First-principles data

| Formula | Space group | Case | Method | Result |
|---|---|---|---|---|
| (001)-oriented C5H10CuO6 surface | P21, #4 | O-terminated, with 2 H beneath, from the bulk band edges | HSE06 hybrid DFT | surface ionization energy 7.59 eV |
| (001)-oriented Zn2HgK2GeTe6 surface | C2/c, #15 | - | r2SCAN meta-GGA | surface ionization energy 4.68 eV |
| CuBSeS | I212121 | (110) surface, ending in S over CuB, from the bulk band edges | HSE06 hybrid DFT | surface ionization energy 5.73 eV |
| (010)-oriented SnCdKRb surface | Pmmn, #59 | - | r2SCAN meta-GGA | surface ionization energy 1.97 eV |
| half-Heusler YAuSn | F-43m | (100) surface, ending in half a plane of Au over YSn, from the bulk band edges | HSE06 hybrid DFT | surface ionization energy 3.84 eV |
| (111)-oriented Cu2LuO4 surface | C2/c, #15 | O-terminated, with LuO beneath, from the bulk band edges | r2SCAN meta-GGA | surface ionization energy 5.42 eV |
| (10-2)-oriented BaMo2O16P4 surface | P21/c, #14 | terminated by O (out of 3 O), with 2 O (out of 3 O) and P beneath, from the bulk band edges | HSE06 hybrid DFT | surface ionization energy 8.94 eV |
| (11-20)-oriented Bi2AcLi3 surface | P-3m1, #164 | 9.5 Å film | DFT (PBEsol) | surface ionization energy 3.67 eV |
| (010)-oriented OsSbS surface | P21/c, #14 | SbS-terminated, with Os beneath, from the bulk band edges | HSE06 hybrid DFT | surface ionization energy 5.49 eV |
| K2NaFeO3 | Cmme | (001) surface, ending in half a plane of Na over K, from the bulk band edges | r²SCAN+U | surface ionization energy 2.60 eV |
| (010)-oriented Mg2C3 surface | C2/m, #12 | 14.0 Å film | DFT (PBEsol) | surface ionization energy 4.26 eV |
| K2MnF6 | Fm-3m | (331) surface, ending in half a plane of F over half a plane of KF, half a plane of Mn, half a plane of KF, 2 F, half a plane of F and KF, from the bulk band edges | HSE06 hybrid DFT | surface ionization energy 10.14 eV |
| (201)-oriented melilite-type CuBa2Ge2O7 surface | - | O-terminated, with O, O, O, Ge, Ge and Ba2O beneath, from the bulk band edges | HSE06 hybrid DFT | surface ionization energy 7.60 eV |
| (01-1)-oriented C18H10N4O4Zn surface | P-1, #2 | terminated by a half layer of C, with H beneath, from the bulk band edges | HSE06 hybrid DFT | surface ionization energy 6.73 eV |
| (11-20)-oriented WPdBaO6 surface | P312, #149 | O-terminated, with O beneath, from the bulk band edges | HSE06 hybrid DFT | surface ionization energy 7.68 eV |
| (11-20)-oriented Pb3Mg2S4Se surface | R-3m, #166 | 6.0 Å film | r2SCAN meta-GGA | surface ionization energy 4.74 eV |
| Hf3Ni4Sb4 | I-42m | (001) surface, ending in half a plane of Ni over HfSb2, from the bulk band edges | r2SCAN meta-GGA | surface ionization energy 4.75 eV |
| NaH2AsO4·H2O | P21/m | (101) surface, ending in half a plane of H over 2 O, from the bulk band edges | HSE06 hybrid DFT | surface ionization energy 8.43 eV |
| YNiSb | F-43m | (100) surface, ending in half a plane of Ni over YSb, from the bulk band edges | HSE06 hybrid DFT | surface ionization energy 3.70 eV |
| (10-14)-oriented Mn3ZnO7 surface | R-3, #148 | O-terminated, with O and Mn beneath, from the bulk band edges | r²SCAN+U | surface ionization energy 7.92 eV |
| (001)-oriented tetragonal TiCaO3 perovskite surface | - | TiO2-terminated, with CaO beneath, from the bulk band edges | HSE06 hybrid DFT | surface ionization energy 7.23 eV |
| LaSnSe | P4/nmm | (100) surface, 8.4 Å film | HSE12 | surface ionization energy 4.21 eV |
| (010)-oriented Fr2GeO3 surface | Cmce, #64 | - | DFT (PBEsol) | surface ionization energy 3.43 eV |
| (110)-oriented inverse trirutile WCr2O6 surface | - | terminated by 3 O, with Cr4W2O6 beneath, from the bulk band edges | r²SCAN+U | surface ionization energy 7.19 eV |
| Hf4ZrS8Te2 | - | sheet | r2SCAN meta-GGA | ionization energy 5.35 eV |
| (110)-oriented ZrY2S5 surface | Pnma, #62 | S-terminated, with 2 S beneath, from the bulk band edges | r2SCAN meta-GGA | surface ionization energy 5.81 eV |
| CdGeO3 | C2/c | (001) surface, 10.5 Å film | r²SCAN+D3(BJ) | surface ionization energy 6.78 eV |
| ordered ZrS1.5Se0.5 | - | two-dimensional (2D) nanosheet | DFT-LDA | ionization energy 6.29 eV |
| (10-10)-oriented 2H-NiBaO3 surface | - | no spin | r²SCAN+U | surface ionization energy 4.19 eV |
| (110)-oriented ZnBePo2 surface | I-42d, #122 | - | r²SCAN+rVV10 | surface ionization energy 4.92 eV |
| (101)-oriented zircon-type VScO4 surface | - | Sc-terminated, with 2 O beneath, from the bulk band edges | r2SCAN meta-GGA | surface ionization energy 6.89 eV |
| (110)-oriented BiAuCaSr surface | F-43m, #216 | BiAuCaSr-terminated, with BiAuCaSr beneath, from the bulk band edges | HSE06 hybrid DFT | surface ionization energy 3.23 eV |